Computed values

Task: estimate the r2SCAN with spin–orbit coupling result for CdP2 (space group I4_122) (remark: The undoped crystal's own electrons and holes change the coefficient by 10 μV/K or more up to 10¹⁸ per cm³ at 900 K, and the second set's often at heavier doping and lower temperature too. Those values hang on the gap, and on giving electrons and holes the same relaxation time. r2SCAN usually makes a gap too narrow. HSE06 gives these bands a gap of 1.36 eV).
Answer: intrinsic conductivity normalised by the relaxation time τ at 600 K 0.00041 ×10¹⁸ per Ω m s and intrinsic conductivity normalised by the relaxation time τ at 900 K 0.018 ×10¹⁸ per Ω m s

Task: estimate the r2SCAN with spin–orbit coupling result for GeAsTe3 (space group P-31m) (remark: The undoped crystal's own electrons and holes change the coefficient by 10 μV/K or more up to 10¹⁹ per cm³ at 600 K and up to 10²⁰ at 900 K, and the second set's often at heavier doping and lower temperature too. Those values, of which some even have their sign reversed, hang on the gap, and on giving electrons and holes the same relaxation time. r2SCAN usually makes a gap too narrow. HSE06 gives these bands a gap of 0.53 eV).
Answer: intrinsic conductivity normalised by the relaxation time τ at room temperature 0.0033 ×10¹⁸ per Ω m s, intrinsic conductivity normalised by the relaxation time τ at 600 K 0.23 ×10¹⁸ per Ω m s and intrinsic conductivity normalised by the relaxation time τ at 900 K 1.2 ×10¹⁸ per Ω m s